Formula	Space group	System	Functional	Result
ordered Co$_2$Zr$_{0.5}$Ti$_{0.5}$Si$_2$	P4/mmm	m/n superlattice, m = 1, n = 1	LDA	electronic DOS in a window of about ±0.4 eV centered on the Fermi energy 0.631 states/eV per atom
gadolinium oxybromide (GdOBr)	P4/nmm	(001) surface, terminated by Br over Gd	r2SCAN+rVV10	cleavage energy E$_{cl}$ 20.0 meV/Å²; mean in-plane tensile surface stress 0.4 N/m
RuRhGaGe	F-43m	-	r2SCAN	4d-projected local density of states at the Fermi level per eV per ruthenium atom 0.50; 4d-projected local density of states at the Fermi level per eV per rhodium atom 0.30; 4s-projected local density of states at the Fermi level per eV per gallium atom 0.038; 4p-projected local density of states at the Fermi level per eV per gallium atom 0.046; 4s-projected local density of states at the Fermi level per eV per germanium atom 0.061; 4p-projected local density of states at the Fermi level per eV per germanium atom 0.044
TaTiNb4Mo6	Cmmm	1 + 1 superlattice	r2SCAN	avg. distance from Ta to its 8 NNs 2.782 angstrom